Calculated properties

Calculations on Rb2GdScO4 [Pbcn] with r²SCAN+U, at the ground state's structure yield an estimated depth of the Ce³⁺ 5d level below the conduction band edge of 0.32 eV.